First-principles data

formula & symmetry & functional & remark & result \\
\hline
LiScIrAl & F-43m & r²SCAN & - & unit cell volume (16 atoms) 245.9 Å³ \\
SrGe2Br3Cl3 & Cm & SCAN+rVV10 & - & unit cell volume (Z = 2) 520.8 Å³ \\
YLuGe2O7 & C2 & SevenNet-l3i5 (machine-learned potential) & - & unit cell volume 310.2 Å³; number of formula units Z 2 \\
MnAu5Cu6 & Immm & r²SCAN & - & unit cell volume (Z = 2) 344.5 Å³; volume per atom 14.35 Å³ \\
MgSbSe2I & C2/m & r2SCAN+rVV10 & - & unit cell volume (Z = 4) 551.8 Å³ \\
ScNi2Al & Fm-3m & r²SCAN & - & unit cell volume 216.8 Å³; number of atoms in the cell 16 \\
Mn-Co-Pd compound Mn2CoPd9 & P4/mmm & BEEF-vdW & - & unit cell volume 183.8 Å³; number of atoms in the cell 12 \\
Hg3NI3 & Pm & PET-OMAD-S (machine-learned potential) & - & unit cell volume 210.8 Å³; number of formula units Z 1; volume per atom 30.11 Å³ \\
Sr3Ni2In3 & Cmcm & r²SCAN & - & unit cell volume (Z = 4) 861.8 Å³ \\
nickel cobalt telluride NiCoTe3 & C2/m & r2SCAN+rVV10 & - & unit cell volume (Z = 16) 1753 Å³ \\
Cs2CrF4 & I4/mmm & GGA-PBEsol & not the ground state & unit cell volume 269.5 Å³; number of atoms in the cell 14 \\
titanium monosilicide (TiSi) & Cmmm & LDA & - & unit cell volume 55.20 Å³; number of atoms in the cell 4; volume per atom 13.80 Å³ \\
Zr & Fm-3m & GGA-PBEsol & - & unit cell volume 89.10 Å³; number of atoms in the cell 4 \\
Li-Pt-Pd compound Li3PtPd8 & R-3m & r²SCAN & - & unit cell volume (hexagonal axes) 604.8 Å³; number of atoms in the cell 36; volume per atom 16.80 Å³ \\
Cs2LaBiTe4 & P2/m & WC & - & unit cell volume 326.6 Å³; number of atoms in the cell 8; volume per atom 40.82 Å³ \\
tetragonal perovskite strontium hafnate & - & MACE-MPA-0 (machine-learned potential) & - & unit cell volume 278.9 Å³; number of atoms in the cell 20; volume per atom 13.94 Å³ \\
UCo2Ni2Sn & Imm2 & GGA-PBEsol & - & unit cell volume 163.8 Å³; number of atoms in the cell 12; volume per atom 13.65 Å³ \\
thallium rubidium lanthanum oxide TlRbLa2O4 & P-6m2 & MACE-MPA-0 (machine-learned potential) & - & unit cell volume (Z = 1) 159.3 Å³; volume per atom 19.92 Å³ \\
thallium copper selenide TlCu5Se3 & P21/m & GGA-PBEsol & - & unit cell volume 653.0 Å³; number of atoms in the cell 36 \\
sodium gallium sulfide NaGaS2 & I-42d & GGA-PBEsol & - & unit cell volume (16 atoms) 360.3 Å³ \\
hexagonal Pd2Ge & P-62m & HSE & - & unit cell volume (Z = 3) 134.2 Å³; volume per atom 14.91 Å³ \\
zirconium titanium oxide Zr3TiO8 & Pm-3m & r²SCAN & - & unit cell volume 126.7 Å³; number of formula units Z 1 \\
CuBi & P-3 & optB86b-vdW & - & unit cell volume 468.0 Å³; number of atoms in the cell 20 \\
GaAl2P2As & P3m1 & PBEsol+D3(BJ) & - & unit cell volume (6 atoms) 124.9 Å³ \\
B1 lanthanum monosulfide & - & SevenNet-l3i5 (machine-learned potential) & - & unit cell volume 203.2 Å³; number of formula units Z 4 \\
lithium aluminum disulfide (LiAlS2) & I-42d & r²SCAN & - & unit cell volume 318.7 Å³; number of atoms in the cell 16 \\
CaIr2Ge2 & I4/mmm & r2SCAN+rVV10 & - & unit cell volume 177.2 Å³; number of atoms in the cell 10 \\
Ni-Pd-In compound NiPd2In & F-43m & GGA-PBEsol & - & unit cell volume (16 atoms) 235.8 Å³; volume per atom 14.74 Å³ \\
Co-Ni-Pd compound CoNi2Pd & R3m & r²SCAN & - & unit cell volume (hexagonal axes, Z = 3) 142.3 Å³ \\
face-centered cubic palladium & - & r²SCAN & - & unit cell volume 59.87 Å³; number of atoms in the cell 4 \\
delta-tungsten mononitride & P-6m2 & GGA-PBEsol & - & unit cell volume 20.20 Å³; number of formula units Z 1 \\
Hf-Mo-Pd compound Hf2MoPd & P4/mmm & HISS & - & unit cell volume 72.69 Å³; number of formula units Z 1; volume per atom 18.17 Å³ \\